Mg$_5$Au$_4$Zn$_2$ intermetallic in #12 by r²SCAN → conventional cell volume (22 atoms) 383.9 Å³, volume per atom 17.45 Å³
LaYGa2O6 in R32 by MACE-MPA-0 (machine-learned potential) → conventional cell volume (hexagonal axes, 30 atoms) 353.5 Å³
BiIn$_2$O$_3$F$_3$ in #14 by r²SCAN+rVV10 → conventional cell volume 476.3 Å³, number of formula units Z 4
MoSSe in #187 by LDA → conventional cell volume 109.3 Å³, number of formula units Z 2
rhombohedral bismuth in #166 by PET-OMAD-S (machine-learned potential) → conventional cell volume (hexagonal axes) 206.5 Å³, number of atoms in the cell 6, volume per atom 34.41 Å³
calcium lanthanum selenide (Ca$_2$LaSe$_3$) in #71 by rVV10 → conventional cell volume (Z = 2) 327.9 Å³
ZnAl2O4 spinel in Fd-3m by MACE-MPA-0 (machine-learned potential) → conventional cell volume 547.0 Å³, number of formula units Z 8
HfFePtSi2 in I-4m2 by r²SCAN-L → conventional cell volume 146.0 Å³, number of formula units Z 2, volume per atom 14.60 Å³